* MgLu2BaO5 [Pnma, no. 62]: HSE06 volume of the unit cell (36 atoms) 478.1 Å³
* CdZn2Se3 [I2_12_12_1, no. 24]: Stillinger-Weber (force field) unit cell volume (24 atoms) 557.9 Å³